DFT-r2SCAN run on Tb4Mg3Co2 (#10) finished: Néel temperature T_N with the 4f magnetic moments neglected = 254 K, mean-field transition temperature T_MF without 4f moments = 622 K, θ_CW without 4f moments = 595 K, magnon bandwidth = 527 meV, speed of the fastest magnons = 18 km/s